Computed values

intermetallic BaSrSn in P4/nmm, #129 | r²SCAN | conventional cell volume: 256.4 Å³ | number of formula units Z: 2
intermetallic Co2PtPd in Cmmm, #65 | EAM (force field) | unit cell volume: 103.6 Å³ | number of atoms in the cell: 8